YCu3Cr4O12 (Im-3)
functional: r2SCAN+U, quasi-harmonic to first order, at constant pressure, with the electrons' part, if any
heat capacity at constant pressure at 300 K by r2SCAN+U: 368 J/(mol K)